Simulation summary

Formula, Symmetry, Case, Method, Remark, Result
MgZn2Al3, Immm, -, r²SCAN, -, occupation n_3d per Zn atom 9.9; occupied Zn 3d band center relative to the Fermi level -8.06 eV; occupation n_3p per Al atom 2.7; occupied Al 3p band center relative to the Fermi level -3.80 eV
Zr3NiRh2Al3, P-62m, -, r²SCAN, -, occupation n_3p per Al atom 2.3; occupied Al 3p band center relative to the Fermi level -2.94 eV
MoNb2O6, "P-421m, #113", -, r²SCAN, -, computed minimum direct band gap 0.53 eV
In4CsCl5, "C2/m, #12", -, r2SCAN+rVV10, -, electric field gradient V_zz at Cs -3.39 ×10²¹ V/m²; EFG asymmetry (Cs) 0.23; size of the Cs NMR quadrupolar coupling C_Q 0.281 MHz; highest nuclear quadrupole resonance frequency of cesium 0.060 MHz
B3 magnesium monosulfide, -, conduction electrons, r2SCAN with spin–orbit coupling, -, (S²σ/τ)_max at T = 300 K 7.9 ×10¹⁰ W/(m K² s); (S²σ/τ)_max at T = 600 K 26 ×10¹⁰ W/(m K² s); (S²σ/τ)_max at T = 900 K 49 ×10¹⁰ W/(m K² s)
ZnNiMnO9P2, "Pnma, #62", -, r2SCAN+U shifted to the HSE06 gap, -, index of refraction along a at a wavelength of 589 nm 1.94; real part of the refractive index for E ∥ b at 589 nm 1.92; n_c(589 nm) 1.92
GaIn5Rh6, "Cmmm, #65", -, r²SCAN, -, Re ε_r at 633 nm wavelength 0.63; imaginary dielectric function ε_2(633 nm) 17
OsK2Rb3O6, "C2/m, #12", -, r²SCAN, -, net magnetization 0.08 Bohr magnetons per atom
AgIrCo, "I4mm, #107", -, LDA, -, net magnetization 0.33 Bohr magnetons per atom
Pd2Tl3, P-3m1, -, r2SCAN-L, -, electronic density of states near the Fermi level (within about 0.2 eV) 0.328 states/eV per atom
C6H4BO2Br, C2/c, -, the RPA on formation and cohesion (on r2SCAN's orbitals), -, RPA cohesive energy 4.97 eV per atom; ACFDT-RPA formation energy -0.43 eV per atom
Ni4Rh3Cu, I4/mmm, -, r²SCAN, -, volume magnetization μ_0M 0.76 T; spin polarization at the Fermi level -60 %
calcium fluorotitanate, "Fm-3m, #225", (100)-oriented surface, r²SCAN, -, surface energy per unit area 0.33 J m⁻²
BiMgRb, "P4/nmm, #129", biaxially strained by -0.75% in the (110) plane, LDA, -, computed bandgap 0.44 eV
L12 SnPd3, "Pm-3m, #221", -, revPBE, -, ΔH_f -0.49 eV per atom
K3Mo2Br9, P63/m, -, r2SCAN+U+rVV10, without LO-TO splitting, highest phonon wavenumber at q = 0 (without LO–TO splitting) 251 cm-1
Ta2Sr2O5N, "P4/mmm, #123", -, r²SCAN, -, L* (CIELAB colour) 29; color coordinate a* -3; CIE b* -14; CIELAB chroma C* 14
Cu2Pd5Sb, "I4/mmm, #139", -, r²SCAN, "metallic, and in good metals electrons carry most of the heat", "B/G 3.52; P-wave velocity V_P 4.58 km s⁻¹; transverse elastic wave velocity v_t 2.08 km s⁻¹; average sound velocity 2.35 km s⁻¹; Debye temperature 285 K; κ_L,min 0.81 W m-1 K-1"
Ga2NiY, "Cmcm, #63", -, r²SCAN, -, width of the energy range where the principal components of Re ε differ in sign 0.00 eV; mean interband ε″ (800–2500 nm) 27
C10H26O6P2Sn, P-1, -, r2SCAN+rVV10 and r2SCAN, -, dimensionless Fröhlich hole–phonon coupling constant 5.28; hole polaron binding energy 232 meV; mean LO phonon frequency ω_LO 40 meV
ordered Zn4Al0.5Ga0.5, "C2/m, #12", "-1.5% (001) biaxial strain, out-of-plane dimension fixed", HSE06, doubtful: it relaxed to a cell whose proportions differ from the given one's by over 8%, electronic density of states near the Fermi level (within about 0.2 eV) 0.238 states/eV per atom; strain-induced change in total energy 3.819 meV per atom; mean in-plane normal stress in the tension-positive convention -2.716 GPa
FeLi2O3, "C2, #5", -, HSE06, -, computed bandgap 2.15 eV
ZnBaSi, "P63/mmc, #194", "(10-12)-oriented surface, ZnSi-terminated, with 2 Ba beneath", r²SCAN, -, outward relaxation of surface Si atoms relative to the slab center -0.28 Å; outward relaxation of surface Zn atoms relative to the slab center -0.34 Å
Nb2CrB2, P4/mbm, -, r²SCAN, -, unscreened Drude plasma energy 2.93 eV; unscreened plasma energy (minimum over polarisation directions) 2.79 eV; lowest plasmon energy ħω_pl 22.63 eV; solar-weighted absorptance of an optically thick sample 42 %; VLT (10 nm film) 18 %; width of the energy range where the principal components of Re ε differ in sign 0.00 eV